Task: estimate the PBEsol result for RuCo3Ni (R3m).
Answer: crystal density 10.04 g/cm³, average nearest-neighbor distance 2.458 Å, lattice parameter a 2.524 Å, c 30.26 Å and ⟨d⟩ from the Ni site to its 12 NNs 2.521 Å

Q: What does r2SCAN+rVV10 give for orthorhombic AuSn₄ (010) on cubic SrS (100) (remark: this method failed a lab check: work of separation)?
A: The ideal work of separation (W_sep) is 0.513 J m⁻².

Q: What does r²SCAN give for Au₂MgCa₈ (C2/m)?
A: The shear modulus G is 7.9 GPa, the E is 21.5 GPa, the Poisson's ratio σ is 0.36, the crystal density is 3.31 g/cm³, the bulk modulus under hydrostatic loading is 26.3 GPa and the universal elastic anisotropy (AU) is 9.2.

Task: estimate the HSE06 with spin–orbit coupling result for ZnSiP (C2/m).
Answer: undoped Seebeck coefficient along the third-best conducting direction at room temperature -6 uV/K, undoped Seebeck coefficient along the third-best conducting direction at 600 K -67 uV/K and undoped Seebeck coefficient along the third-best conducting direction at 900 K -172 uV/K

Q: What does r2SCAN with spin–orbit coupling give for C₁₂H₁₁IN₂S (Cc)?
A: The hole-band spin splitting is 8 meV and the conduction-band spin splitting Δc is 0.00 meV.

Q: What does r²SCAN give for NbScB₃ (Cmcm)?
A: The unscreened intraband plasma energy is 4.59 eV, the minimum unscreened plasma energy over polarizations is 3.76 eV, the position of the lowest plasmon resonance is 21.23 eV, the solar energy absorption of an opaque layer is 48 %, the visible transmittance T_vis at a film thickness of 10 nm is 27 % and the spectral width of the indefinite-permittivity range is 0.00 eV.

Q: What does r²SCAN give for Hf2TiZnN (P4/mmm)?
A: The reflectance trough wavelength is 520 nm and the reflectance at the local minimum of the reflection spectrum is 48 %.

Task: estimate the HSE06+D3 result for PtSn₂S₃Se₃ (P3m1) (+1% [11̄00] uniaxial strain).
Answer: lattice parameter a 3.712 Å, c 17.66 Å, crystal density 6.068 g/cm³, average nearest-neighbor distance 2.547 Å, minimum distance from Se to its nearest neighbors 2.481 Å and distance from selenium to the furthest atom in its first coordination sphere 2.675 Å

Task: estimate the GAM result for Zr2MnIr2NiAl2 (Fmm2).
Answer: DOS within ~0.4 eV of EF 0.657 states/eV per atom

Task: estimate the HSE06 result for Al₄GaInN₂As₄ (C2/m) (remark: doubtful: it includes the strain energy of another functional's geometry).
Answer: ΔHf -0.17 eV atom⁻¹

Q: What does r2SCAN+rVV10 give for C7H7MgNO6 (C2/c)?
A: The second-order elastic constant C11 is 145 GPa, the second-order elastic constant C12 is 32.5 GPa, the second-order elastic constant C13 is 8.5 GPa, the second-order elastic constant C22 is 116 GPa, the second-order elastic constant C23 is 17.0 GPa and the second-order elastic constant C33 is 25.4 GPa.

Q: What does r²SCAN give for Sc5CoGa2 (Pbam)?
A: The magnitude of e²qQ/h at the Ga site is 28.4 MHz and the highest pure quadrupole resonance frequency of gallium is 14.2 MHz.

Q: What does r2SCAN with HSE06 band edges give for RhSi/BeTe (001) (remark: this method failed a lab check: a barrier's change between two contacts on one III–V crystal; this method failed a lab check: a barrier's change between two nitrides or other such compounds on Si or Ge)?
A: The electron Schottky barrier is 2.17 eV and the hole Schottky barrier is 0.24 eV.

Q: What does r²SCAN give for ScY₄Si₃ (I4/mcm) (remark: the magnetic order is undecided)?
A: The maximum atomic magnetic moment μ_max is 0.33 Bohr magnetons, the spontaneous magnetization is 0.12 T and the absolute value of the spin polarization at EF is 32 %.

Q: What does PBEsol+DMFT give for γ-molybdenum monocarbide (under +5.4% shear between [0001] and [112̄0])?
A: The largest paramagnetic-state d-shell local moment at long times is 0.036 Bohr magnetons, the largest unscreened (instantaneous) d-shell local moment is 1.703 Bohr magnetons and the quasiparticle mass enhancement is 1.061.

Q: What does r²SCAN give for Pd₂AgO₃ (P3̄m1)?
A: The second-order elastic constant C11 is 184 GPa, the second-order elastic constant C12 is 74.9 GPa, the second-order elastic constant C13 is 59.3 GPa, the second-order elastic constant C33 is 109 GPa, the second-order elastic constant C44 is 14.6 GPa and the second-order elastic constant C14 is 5.1 GPa.